DFT results

LaCoSi2 in Cmcm was studied in DFT (r2SCAN), where its Co NQCC (absolute value) equals 13.8 MHz and its Co NQR frequency ν_NQR (highest line) equals 2.67 MHz.
SrB2O3F2 in P31m was studied in rev-vdW-DF2, where its volumetric mass density equals 4.10 g/cm³ and its formation energy ΔEcp relative to the most competing phases equals 15 meV atom⁻¹.
Within DFT (r2SCAN), Mn2SnS4 in Cmmm is found to have a pressure coefficient dω/dp of the highest optical phonon of 2.5 cm-1/GPa, a Grüneisen constant of the highest-frequency vibration of 0.48, a γ_min for phonon modes with ω ≥ 50 cm-1 of 0.22 and an incompressibility of 58 GPa.
Within r2SCAN+rVV10, Cu2ZnSnTe2S2 in C2 is found to have a shear modulus of 27 GPa and an E-modulus of 72 GPa.
Within DFT (r2SCAN), Cu2MgSe2 in P21 is found to have a ΔE(VB1–VB2) of 0.73 eV.
Within DFT (r2SCAN), Sr6ZnGa2 in Immm is found to have a smallest gallium–gallium separation d_min of 2.51 angstrom, a closest Sr–Ga contact distance of 3.28 angstrom and a closest Sr–Zn contact distance of 3.47 angstrom.
cubic LaSe (100) grown on cubic CsPbBr3 (100) was studied in r2SCAN+rVV10 (remark: this method failed a lab check: work of separation), where its ideal work of separation equals 0.68 J/m2.
Within DFT (r2SCAN), Ca2In3Sn3 in Pmmm is found to have an interband imaginary permittivity ε″ at 0.5 eV of 97, an interband imaginary permittivity ε″ at 0.75 eV of 53, an interband imaginary permittivity ε″ at 1 eV of 39, an interband imaginary permittivity ε″ at 1.25 eV of 32, an interband imaginary permittivity ε″ at 1.5 eV of 26 and an interband imaginary permittivity ε″ at 2 eV of 16.
Zr2N2Se in P-3m1 was studied in DFT (r2SCAN), where its a equals 3.649 angstrom, its unit-cell parameter c equals 6.657 angstrom, its volumetric mass density equals 6.261 g/cm³ and its avg. NN distance rNN equals 2.305 angstrom.
ScMnRh2 in P4/mmm was studied in DFT (r2SCAN), where its formation energy from the elements equals -0.80 eV atom⁻¹.
LaCuMg2S4 in Cmcm was studied in DFT (r2SCAN), where its hole mass along the a-axis equals 0.73 m_e, its m*h,b equals 1.3 m_e and its effective mass of holes in the c direction equals 1.5 m_e.
A S_O center (5-fold site) in lanthanum ferrite in Imma (16.7% S substitution) was studied in mBEEF, where its total magnetic moment per cell equals 9.993 μ_B and its maximum atom-resolved spin moment equals 4.095 μ_B.
Within DFT (r2SCAN), PbFCl-type NdSF (remark: without LO-TO splitting) is found to have a highest phonon wavenumber at q = 0 (without LO–TO splitting) of 353 cm-1.
Within hybrid DFT (HSE06), calcium orthogermanate in Pnma is found to have an electronic part of the relative permittivity (εel) of 2.86, an optical index n of 1.69, a birefringence Δn of 0.048, an electronic zero-frequency reflectivity R(0) of 0.066 and an electronic contribution to the polarizability of 9.25 Å³ per formula unit.
InAlS2Se in Cmc21 was studied in DFT (LDA), where its directionally averaged hole effective mass (harmonic mean) equals 0.872 m_e.
Zr3AgZn2 in P4/mmm was studied in WC (remark: doubtful: it includes the strain energy of another functional's geometry), where its formation energy from the elements equals -0.21 eV atom⁻¹.
Within hybrid DFT (HSE06), interstitial copper diffusion in bulk 2H-molybdenum disulfide (singly positive) (remark: this method missed its lab check) is found to have an activation energy for migration in the (0 0 1) plane of 0.38 eV.
WTa2Si2C5 in R3m (on the lattice of WTi2Si2C5) was studied in DFT (PBEsol), where its calculated bandgap equals 0.00 eV.
boron nitride in P-6m2 was studied in r2SCAN+rVV10, where its basal-plane hole effective mass equals 1.3 m_e and its effective mass of holes in the c direction equals 12 m_e.
Within r2SCAN+rVV10, glassy Hf20.1La8.3Al7.6O64 (remark: a learned potential made the glass) is found to have a gravimetric density of 7.610 g/cm³, an E-modulus of 129.092 GPa, an average cation coordination number of 6.152, an avg. bond length of 2.167 angstrom and an energy of formation ΔEf of -3.660 eV atom⁻¹.
Within hybrid DFT (HSE06), CrWO4 in P21/c is found to have a calculated energy gap for one spin direction of 3.27 eV.
Sr4Fe4O11 in Cmmm was studied in r2SCAN+U, where its rate of change of the band gap with pressure equals 7.1 meV/GPa, its calculated band gap volume deformation potential equals -1.06 eV, its calculated volume deformation potential of the minimum direct band gap equals 0.16 eV, its volume dependence of the magnetic moment, ∂ln m/∂ln V equals 0.13 and its inverse volume compressibility equals 149 GPa.
The (001) surface of Zr5S2 in C2/c (6.4 Å film) was studied in r2SCAN+SOC, where its mean density of states in a window of roughly ±0.2 eV centred on EF equals 0.742 states/eV per atom.
Copper diffusion via vacancies in L12 Cu3Al (path: the easiest) was studied in r2SCAN on a learned potential's paths, where its migration energy ΔEm equals 0.82 eV.